Task: estimate the rSCAN result for MgLiSeCl [R3m, No. 160] (remark: doubtful: it includes the strain energy of another functional's geometry).
Answer: formation energy -1.7 eV per atom

Task: estimate the r²SCAN result for RhSr2LiO6 [Fm-3m, No. 225].
Answer: formation energy -1.9 eV per atom

Task: estimate the r2SCAN+rVV10 result for Cs2SeHI [P21/m, No. 11].
Answer: formation energy -1.2 eV per atom

Task: estimate the r²SCAN result for CoFe2Zr3O [Fd-3m, No. 227].
Answer: formation energy -0.9 eV per atom

Task: estimate the r2SCAN+U+rVV10 result for Fe2O3 (diiron trioxide) [C2/m, No. 12].
Answer: formation energy -1.5 eV per atom
As measured, Fe2O3 (α, R-3c) has a formation enthalpy of -821.3 kJ/mol, or -1.702 eV/atom (298 K).

Q: What does PET-OMAD-S (machine-learned potential) give for Ag3PS4 (silver orthothiophosphate) [P-43m, No. 215]?
A: The formation energy is -0.2 eV per atom.

Task: estimate the optB88-vdW result for NiIrSi2 [Pmm2, No. 25].
Answer: formation energy -0.4 eV per atom

Task: estimate the SevenNet-0 (machine-learned potential) result for ZnHfO3 [R-3].
Answer: formation energy -2.6 eV per atom

Task: estimate the OFR2 result for Tl4AsBi3 [P-43m, No. 215].
Answer: formation energy 0.2 eV per atom

Task: estimate the r²SCAN result for Cu2CaGeSi [I4mm, No. 107].
Answer: formation energy -0.4 eV per atom

Q: What does r²SCAN give for AgMgSeSO6 [Cm, No. 8]?
A: The formation energy is -1.2 eV per atom.

Q: What does MACE-MPA-0 (machine-learned potential) give for ordered Zr0.75Ti0.25Se2 [P-43m, No. 215]?
A: The formation energy is -1.0 eV per atom.

Q: What does r²SCAN give for RuMnTa6 [I4/mmm, No. 139]?
A: The formation energy is -0.2 eV per atom.

Task: estimate the LDA result for ordered W1.5Mo1.5Ni [P4mm, No. 99].
Answer: formation energy 0.1 eV per atom

Task: estimate the GGA-PBEsol result for Hg3Se2Te [Pmm2].
Answer: formation energy -0.2 eV per atom

Q: What does HSE give for In4PbP4Se [R3m, No. 160]?
A: The formation energy is -0.3 eV per atom.

Q: What does r2SCAN+rVV10 give for BaTe2 (barium ditelluride) [I4/mcm, No. 140]?
A: The formation energy is -1.4 eV per atom.

Q: What does MACE-MPA-0 (machine-learned potential) give for Sr2In3GaO8 [R-3m]?
A: The formation energy is -2.1 eV per atom.

Task: estimate the PET-MAD-S 1.6+D3(BJ) (machine-learned potential) result for Ca3At2I4 [P-1].
Answer: formation energy -2.0 eV per atom

Task: estimate the r²SCAN result for FeCeSi2 [P-1, No. 2].
Answer: formation energy -0.6 eV per atom

Task: estimate the r²SCAN result for AgMgSr [P-62m, No. 189].
Answer: formation energy -0.2 eV per atom

Q: What does r²SCAN give for La2O2Se (lanthanum oxyselenide) [P-3m1, No. 164]?
A: The formation energy is -3.4 eV per atom.

Q: What does r²SCAN give for FeMn3Si4 [R3, No. 146]?
A: The formation energy is -0.3 eV per atom.

Q: What does r²SCAN give for VCoY2N4 [P-1, No. 2]?
A: The formation energy is -1.3 eV per atom.